formula & space group & case & method & remark & electron work function [eV] \\
\hline
In2Sn(10-11) surface & P-3m1, no. 164 & - & r²SCAN+rVV10 & - & 4.1 \\
Ge2MnPdSr(100) surface & I-4m2, no. 119 & d_slab = 8.5 Å & DFT-PBEsol & - & 3.8 \\
BiGa2In6(100) surface & C2/m, no. 12 & d_slab = 9.6 Å & DFT-PBEsol & - & 3.9 \\
L1₁-ordered CuPt(0001) surface & - & Cu-terminated, with Pt beneath & DFT (r2SCAN) & - & 4.9 \\
BaBeSi(10-13) surface & P6_3/mmc, no. 194 & - & DFT (r2SCAN) & - & 2.4 \\
B2 RuSc(110) surface & - & RuSc-terminated, with RuSc beneath & DFT (r2SCAN) & - & 4.1 \\
Sc2Ti2SbAs & I4mm & (103) surface, ending in Ti over Sb & DFT (r2SCAN) & - & 3.7 \\
CGaMn3(310) surface & Pm-3m, no. 221 & - & DFT (r2SCAN) & - & 4.2 \\
FeIr3Zn2(010) surface & Cmmm, no. 65 & d_slab = 12.7 Å & hybrid DFT (HSE06) & - & 4.9 \\
AlCoFe2(110) surface & F-43m, no. 216 & - & DFT (r2SCAN) & - & 4.7 \\
Rh2Pb3 & R-3c & (01-12) surface & DFT (r2SCAN) & - & 4.0 \\
CuInTi2(110) surface & P4/mmm, no. 123 & - & r²SCAN+rVV10 & - & 4.0 \\
Mg5Zr4 & - & (101) slab, thickness ≈ 8 Å, indexed as {103} in the underlying tetragonal cell, In substituted for the outermost Mg & rev-vdW-DF2 & - & 4.2 \\
B3Fe5(102) surface & I4/mcm, no. 140 & - & DFT (r2SCAN) & - & 4.7 \\
BiMg6Sn5(001) surface & Immm, no. 71 & d_slab = 21.7 Å & hybrid DFT (HSE06) & - & 3.9 \\
inverse perovskite InNPr3(210) surface & - & - & DFT (r2SCAN) & - & 2.8 \\
PrRe4Si2(110) surface & Cmmm, no. 65 & terminated by a half layer of Pr, with Re beneath & DFT (r2SCAN) & - & 3.8 \\
YNiSi2 & Cmcm & (131) surface, ending in Ni over Si & DFT (r2SCAN) & - & 4.0 \\
K2AgAu & Cmcm & (010) surface & DFT (r2SCAN) & - & 2.1 \\
Ge2Si8Ta2W3(105) surface & I4/mmm, no. 139 & - & r²SCAN+rVV10 & - & 5.1 \\
Au6CuZn2(301) surface & P4_2/mnm, no. 136 & - & DFT (r2SCAN) & - & 5.0 \\
Nb3Pt2Ti4 & - & (10-10) slab, ~8 Å thick, indexed on the ordered crystal's axes, outermost Pt replaced by Au & HSE12s & doubtful: this k-mesh is coarse for a metal & 3.9 \\
Ge3Sc2Zr(103) surface & Cmcm, no. 63 & - & DFT (r2SCAN) & - & 4.1 \\
TeZr2(10-12) surface & P6_3/mmc, no. 194 & - & DFT (r2SCAN) & - & 3.8 \\
dicobalt nitride(101) surface & Pnnm, no. 58 & - & DFT (r2SCAN) & - & 4.1 \\
BIr2Zn2(010) surface & Cmcm, no. 63 & terminated by 2 Zn, with Zn beneath & DFT (r2SCAN) & - & 3.7 \\
ordered Zr1.5Ti0.5Bi(101) surface & Immm, no. 71 & terminated by a half layer of Zr, with Bi beneath & DFT (r2SCAN) & - & 3.6 \\
RuTi2V2(103) surface & I4/mmm, no. 139 & V-terminated, with Ti beneath & DFT (r2SCAN) & - & 3.9 \\
filled skutterudite Fe4P12Y(211) surface & - & P-terminated, with P and P beneath & DFT (r2SCAN) & - & 5.1 \\
PtSe8Sn2Ta & Pm, no. 6 & free-standing 2D crystal, 1-layer & r²SCAN+rVV10 & - & 5.3 \\
Bi2Mn3Sb(21-30) surface & P6_3/mmc, no. 194 & - & DFT (r2SCAN) & - & 4.3 \\
Mg4Sr3Y(001) surface & P4/mmm, no. 123 & Sr-terminated, with Mg beneath & DFT (r2SCAN) & - & 2.6 \\